DFT results

Formula  Space group  Method  Result
CsKCl2  R-3m  r2SCAN+rVV10  average QTAIM atomic volume of Cs 38.9 Å^3; average QTAIM atomic volume of K 22.0 Å^3; average QTAIM atomic volume of Cl 39.4 Å^3
SrLa2Mn2O7  I4/mmm  r2SCAN+U  average QTAIM atomic volume of Sr 16.2 Å^3; average QTAIM atomic volume of La 18.0 Å^3; average QTAIM atomic volume of Mn 7.4 Å^3; average QTAIM atomic volume of O 12.8 Å^3
Y-Zr-Pt compound Y2ZrPt2  P4/mbm  DFT-r2SCAN  average QTAIM atomic volume of Y 16.0 Å^3; average QTAIM atomic volume of Zr 21.0 Å^3; average QTAIM atomic volume of Pt 30.1 Å^3
SrHfSi2O7  C2  DFT-r2SCAN  average QTAIM atomic volume of Sr 16.4 Å^3; average QTAIM atomic volume of Hf 10.2 Å^3; average QTAIM atomic volume of Si 2.8 Å^3; average QTAIM atomic volume of O 15.5 Å^3
MgPd7Pt4  P-1  DFT-r2SCAN  average QTAIM atomic volume of Mg 5.2 Å^3; average QTAIM atomic volume of Pd 15.4 Å^3; average QTAIM atomic volume of Pt 16.9 Å^3
Ca-Ru compound Ca3Ru  Pnma  DFT-r2SCAN  average QTAIM atomic volume of Ca 18.5 Å^3; average QTAIM atomic volume of Ru 59.3 Å^3
BaZnSn2S6  C2/c  r2SCAN+rVV10  average QTAIM atomic volume of Ba 27.8 Å^3; average QTAIM atomic volume of Zn 13.3 Å^3; average QTAIM atomic volume of Sn 16.9 Å^3; average QTAIM atomic volume of S 30.3 Å^3
Na5AgCl6 (sodium silver chloride)  C2/m  DFT-r2SCAN  average QTAIM atomic volume of Na 9.1 Å^3; average QTAIM atomic volume of Ag 20.0 Å^3; average QTAIM atomic volume of Cl 32.9 Å^3
Cs2PdBr4 (cesium palladium bromide)  P4/mmm  r2SCAN+rVV10  average QTAIM atomic volume of Cs 38.1 Å^3; average QTAIM atomic volume of Pd 25.8 Å^3; average QTAIM atomic volume of Br 38.9 Å^3
Ba-Pd-Ag compound BaPd2Ag3  P6/mmm  DFT-r2SCAN  average QTAIM atomic volume of Ba 25.5 Å^3; average QTAIM atomic volume of Pd 20.0 Å^3; average QTAIM atomic volume of Ag 20.2 Å^3
Fe2OF3  Imma  r2SCAN+U  average QTAIM atomic volume of Fe 8.6 Å^3; average QTAIM atomic volume of O 13.7 Å^3; average QTAIM atomic volume of F 12.9 Å^3
Y2InN  Cmcm  DFT-r2SCAN  average QTAIM atomic volume of Y 16.8 Å^3; average QTAIM atomic volume of In 32.1 Å^3; average QTAIM atomic volume of N 16.3 Å^3
Zn2CoF6 (zinc cobalt fluoride)  R3  r2SCAN+U  average QTAIM atomic volume of Zn 8.8 Å^3; average QTAIM atomic volume of Co 9.3 Å^3; average QTAIM atomic volume of F 13.9 Å^3
La-Ga-Sn compound La3Ga2Sn3  Cmcm  DFT-r2SCAN  average QTAIM atomic volume of La 24.7 Å^3; average QTAIM atomic volume of Ga 25.7 Å^3; average QTAIM atomic volume of Sn 31.4 Å^3
Ca2Rh2Cd  Immm  DFT-r2SCAN  average QTAIM atomic volume of Ca 14.2 Å^3; average QTAIM atomic volume of Rh 27.7 Å^3; average QTAIM atomic volume of Cd 24.1 Å^3
Hf-Au-Ga compound Hf2AuGa2  P4/mbm  DFT-r2SCAN  average QTAIM atomic volume of Hf 15.4 Å^3; average QTAIM atomic volume of Au 24.6 Å^3; average QTAIM atomic volume of Ga 16.9 Å^3
TlYGeCl6  P312  r2SCAN+rVV10  average QTAIM atomic volume of Tl 32.6 Å^3; average QTAIM atomic volume of Y 14.0 Å^3; average QTAIM atomic volume of Ge 16.3 Å^3; average QTAIM atomic volume of Cl 34.0 Å^3
HfTi2Ni4Sb4 (hafnium titanium nickel antimonide)  I-42m  DFT-r2SCAN  average QTAIM atomic volume of Hf 14.1 Å^3; average QTAIM atomic volume of Ti 10.9 Å^3; average QTAIM atomic volume of Ni 16.1 Å^3; average QTAIM atomic volume of Sb 26.7 Å^3
CaZrCl6  C2/m  r2SCAN+rVV10  average QTAIM atomic volume of Ca 13.3 Å^3; average QTAIM atomic volume of Zr 11.6 Å^3; average QTAIM atomic volume of Cl 31.9 Å^3
Ru2InP (ruthenium indium phosphide)  Pmmn  DFT-r2SCAN  average QTAIM atomic volume of Ru 16.4 Å^3; average QTAIM atomic volume of In 18.5 Å^3; average QTAIM atomic volume of P 12.4 Å^3
CaRh2IrC (calcium rhodium iridium carbide)  P4/mmm  DFT-r2SCAN  average QTAIM atomic volume of Ca 11.1 Å^3; average QTAIM atomic volume of Rh 16.8 Å^3; average QTAIM atomic volume of Ir 18.9 Å^3; average QTAIM atomic volume of C 7.5 Å^3
Y-Co-Sn compound Y3CoSn  P21/m  DFT-r2SCAN  average QTAIM atomic volume of Y 19.6 Å^3; average QTAIM atomic volume of Co 24.9 Å^3; average QTAIM atomic volume of Sn 45.4 Å^3
Th-Ir compound ThIr5  P6/mmm  DFT-r2SCAN  average QTAIM atomic volume of Th 19.7 Å^3; average QTAIM atomic volume of Ir 17.2 Å^3
Mn-Fe-Al compound MnFeAl  I4mm  DFT-r2SCAN  average QTAIM atomic volume of Mn 13.9 Å^3; average QTAIM atomic volume of Fe 15.9 Å^3; average QTAIM atomic volume of Al 10.0 Å^3
Mg-Au-In compound Mg3Au2In  P4/mmm  DFT-r2SCAN  average QTAIM atomic volume of Mg 6.2 Å^3; average QTAIM atomic volume of Au 31.2 Å^3; average QTAIM atomic volume of In 34.5 Å^3
V5Cr5P6  Amm2  DFT-r2SCAN  average QTAIM atomic volume of V 10.3 Å^3; average QTAIM atomic volume of Cr 9.4 Å^3; average QTAIM atomic volume of P 15.6 Å^3
CrNbS5 (chromium niobium sulfide)  P21/m  r2SCAN+rVV10  average QTAIM atomic volume of Cr 9.3 Å^3; average QTAIM atomic volume of Nb 11.6 Å^3; average QTAIM atomic volume of S 22.1 Å^3
MgSc4S5 (magnesium scandium sulfide)  I4/m  DFT-r2SCAN  average QTAIM atomic volume of Mg 5.4 Å^3; average QTAIM atomic volume of Sc 10.8 Å^3; average QTAIM atomic volume of S 25.6 Å^3
KAuPSe2S  C2/m  r2SCAN+rVV10  average QTAIM atomic volume of K 21.6 Å^3; average QTAIM atomic volume of Au 29.2 Å^3; average QTAIM atomic volume of P 13.1 Å^3; average QTAIM atomic volume of Se 29.6 Å^3; average QTAIM atomic volume of S 32.2 Å^3
Ba-Ca-Mg compound BaCa8Mg4  I4/mmm  DFT-r2SCAN  average QTAIM atomic volume of Ba 40.1 Å^3; average QTAIM atomic volume of Ca 25.5 Å^3; average QTAIM atomic volume of Mg 62.4 Å^3
Y8As3PS3  R-3m  DFT-r2SCAN  average QTAIM atomic volume of Y 18.2 Å^3; average QTAIM atomic volume of As 33.2 Å^3; average QTAIM atomic volume of P 29.9 Å^3; average QTAIM atomic volume of S 28.7 Å^3
Sr-Y-Pt-Zn compound SrYPt2Zn2  P-3m1  DFT-r2SCAN  average QTAIM atomic volume of Sr 19.8 Å^3; average QTAIM atomic volume of Y 14.7 Å^3; average QTAIM atomic volume of Pt 30.5 Å^3; average QTAIM atomic volume of Zn 17.7 Å^3